[GGA-PBEsol] Cs4Ca4AsPSb2 (C2): unit cell volume = 925.5 Å³, number of atoms in the cell = 24, volume per atom = 38.56 Å³
[OFR2] tetragonal YZrSn (P4/nmm, No. 129): unit cell volume (6 atoms) = 153.6 Å³
[r2SCAN+rVV10] Tl2TaSCl5 (I4mm): unit cell volume (18 atoms) = 471.1 Å³
[r2SCAN meta-GGA] tetragonal Ca₂Pt₇AlSi₃ (I-4m2, No. 119): unit cell volume = 443.8 Å³, number of formula units Z = 2
[GGA-PBE] vacancy-ordered double perovskite rubidium hexachloropalladate (Fm-3m, No. 225): unit cell volume = 1063 Å³, number of atoms in the cell = 36, volume per atom = 29.54 Å³
[r2SCAN meta-GGA] orthorhombic ordered Cu₂Zn₀.₅Cd₀.₅AlTe₄ (Amm2, No. 38): unit cell volume (32 atoms) = 889.7 Å³
[vdW-DF-C09] tetragonal Tl₂MgSiS₄ (I-42m, No. 121): unit cell volume = 372.6 Å³, number of formula units Z = 2, volume per atom = 23.29 Å³
[GGA-PBEsol] cubic MoZn₃ (Pm-3m, No. 221): unit cell volume = 55.08 Å³, number of atoms in the cell = 4